Computed values

Crystal; Space group; System; Functional; Result
carbon dioxide phase I; -; at 6 GPa; PET-OMAD-S+D3(BJ) (machine-learned potential); wavenumber of the lowest-lying optical phonon at the Brillouin zone centre (negative if imaginary) 103.9 cm⁻¹
C7H10N2O5; P2_1; -; r²SCAN+rVV10; calculated band-gap energy 4.75 eV